DFT results

Q: What does rev-vdW-DF2 give for Be₂Se₄Th (space group C222)?
A: The density is 6.12 g cm⁻³.

Task: estimate the DFT-r2SCAN result for SrCeSc2O6 (space group Pmc21).
Answer: net magnetization 0.00 μB per atom

Task: estimate the DFT-PBEsol result for AgCuSn₂ (space group P3̄m1).
Answer: minimum optical phonon frequency ω_min at the Γ point (imaginary modes negative) 97.83 cm⁻¹, e-ph resistivity at 300 K (I ∥ ab) 6.991 uOhm cm, 300 K lattice-scattering resistivity along c 11.11 uOhm cm, electron-phonon coupling constant λ 0.388 and electron mean free path (EMFP) at 300 K 13.19 nm

Task: estimate the DFT-r2SCAN result for famatinite As₄Ga₃In.
Answer: density 5.38 g cm⁻³, energy relative to competing phases 12 meV per atom and E_coh 3.23 eV atom⁻¹

Q: What does r2SCAN+rVV10 give for BInPSb (space group R3m) (+3% biaxial strain in the (0001) plane)?
A: The volume per atom is 22.8 Å^3/atom.

Task: estimate the r2SCAN+rVV10 result for Hg3As4O12 (space group P-31m).
Answer: theoretical electronic band gap 1.70 eV

Task: estimate the a learned potential, quasi-harmonic to first order, on a structure that the potential relaxed and DFT didn't result for GaPd₂Y (space group Pnma).
Answer: αL (directional avg., 300 K, ML potential) 12.5 ppm/K, thermodynamic Grüneisen parameter at 300 K computed with a machine-learned interatomic potential 2.01, thermal pressure coefficient at 300 K from a machine-learning potential 4.47 MPa/K, linear thermal expansion coefficient along the a axis at 300 K from a machine-learning potential 15.8 ppm/K, linear thermal expansivity parallel to b at T = 300 K (machine-learned force field) 3.5 ppm/K and axial thermal expansivity (1/c)(dc/dT) at 300 K from an ML potential 18.4 ppm/K

Task: estimate the DFT-r2SCAN result for Ge₃La₂Li₂ (space group Cmcm).
Answer: density 5.56 g cm⁻³, energy relative to competing phases -10 meV per atom, E_coh 4.05 eV atom⁻¹ and electronic density of states at the Fermi level N(EF) 0.16 per eV per atom

Task: estimate the revTPSS result for BaBiLi(101̄0) surface (space group P6̄2m) (14.5 Å film).
Answer: theoretical electronic band gap 0.54 eV

Task: estimate the MACE-MPA-0+D3(BJ) (machine-learned potential) result for BrLiO₃ (space group R3m).
Answer: minimum optical phonon frequency ω_min at the Γ point (imaginary modes negative) -32.74 cm⁻¹

Task: estimate the PET-OMat-S (machine-learned potential) result for Nb₃W₅ (space group R32).
Answer: ΔEf 0.10 eV atom⁻¹

Q: What does r2SCAN+rVV10 give for CsNi2As2 (space group I4/mmm)?
A: The net magnetization is 0.00 μB per atom.

Q: What does DFT-r2SCAN give for LiLuMgN₂ (space group P3m1) (temperature: 300)?
A: The maximum directional lattice thermal conductivity at 300 K from the Boltzmann transport equation with r2SCAN is 12.75 W/(m·K), the isotopically pure average lattice thermal conductivity at 300 K (r2SCAN, BTE) is 11.20 W/(m·K), the four-phonon contribution to the total scattering rate of heat-carrying phonons at 300 K (BTE, r2SCAN) is 6 % and the Λ at κ_cum/κL = 0.5 (r2SCAN phonon BTE, 300 K) is 67.3 nm.

Q: What does r2SCAN+D3(BJ) give for an isolated sheet of Se₂SnTe₂Ti (space group Pm) (2 layers)?
A: The energy of cleavage is 0.33 J/m².

Task: estimate the DFT-r2SCAN result for BeGeLi₄Si₂ (space group P3m1).
Answer: volume per atom 15.6 Å^3/atom

Task: estimate the MACE-MPA-0 (machine-learned potential) result for Mg2CdZnS4 (space group P4mm).
Answer: volume per atom 18.4 Å^3/atom

Q: What does DFT-r2SCAN give for Au₃LaPt₂ (space group P6/mmm)?
A: The volume per atom is 20.0 Å^3/atom.

Q: What does DFT (LDA) give for gamma AlTi?
A: The minimum optical phonon frequency ω_min at the Γ point (imaginary modes negative) is 271.8 cm⁻¹.

Task: estimate the mBJ result for GaN₃ScY (space group P3m1).
Answer: directionally averaged hole effective mass (harmonic mean) 0.853 mₑ

Task: estimate the DFT-r2SCAN result for GdLaPd₆ (space group Fm3̄m).
Answer: volume per atom 17.9 Å^3/atom

Task: estimate the DFT-r2SCAN result for CaMgGe (space group Pnma).
Answer: net magnetization 0.00 μB per atom

Q: What does DFT-r2SCAN give for As₂BeGe (space group I4̄2d)?
A: The density is 4.86 g cm⁻³, the energy relative to competing phases is -66 meV per atom and the E_coh is 3.60 eV atom⁻¹.

Q: What does DFT-PBE give for Br₄K₂Pt (space group P4/mmm)?
A: The density is 3.91 g cm⁻³, the energy relative to competing phases is 8 meV per atom and the E_coh is 2.97 eV atom⁻¹.

Q: What does DFT-r2SCAN give for Hf₂N₃Ta (space group R3m)?
A: The volume per atom is 11.2 Å^3/atom.